Q: What does HSE06+BSE give for tetragonal strontium titanate (+1.5% biaxial strain parallel to (110), zero out-of-plane strain)?
A: The exciton binding energy (lowest direct state) is 0.363 eV and the BSE refractive index at 589 nm is 2.513.
Measurements on unstrained SrTiO3 (Pm-3m) find a refractive index of 2.49 (average index, visible).

Q: What does HSE06+BSE give for BiNaO6Sc2 (space group R3, #146) (at p = 16 GPa)?
A: The exciton binding energy (lowest direct state) is 0.878 eV, the energy of the lowest optically active exciton is 3.225 eV and the BSE refractive index at 589 nm is 2.179.

Q: What does HSE06+BSE give for Br6SrTh (space group R-3, #148) ((0001) biaxial strain, ε = +1%) (remark: doubtful)?
A: The exciton binding energy (lowest direct state) is 1.634 eV, the energy of the lowest optically active exciton is 3.993 eV and the BSE refractive index at 589 nm is 1.962.

Task: estimate the HSE06+BSE result for SrO2 (space group Cmcm) (-2% uniaxial strain along [100]).
Answer: exciton binding energy (lowest direct state) 2.549 eV